First-principles data

crystal  symmetry  method  magnetic moment per formula unit [μB]
tetragonal MnAlSi  P4/nmm  DFT (LDA)  1.66
orthorhombic KCuO  Cmcm  DFT-HSE06  0.00
triclinic Ni4OF6  P-1  r2SCAN+U  0.00
tetragonal WCuSi  P4/nmm  DFT-r2SCAN  0.00